{"formula": "monoclinic AlPS₄", "sg": "P2₁/c, #14", "xc": "r2SCAN+rVV10", "mean Bader basin volume (Al) [Å³]": 5.3, "mean Bader basin volume (P) [Å³]": 10.4, "mean Bader basin volume (S) [Å³]": 30.8}
{"formula": "monoclinic TcHgAg₂F₈", "sg": "P2/m, #10", "xc": "DFT-r2SCAN", "mean Bader basin volume (Ag) [Å³]": 19.9, "mean Bader basin volume (Hg) [Å³]": 21.8, "mean Bader basin volume (Tc) [Å³]": 10.5, "mean Bader basin volume (F) [Å³]": 14.6}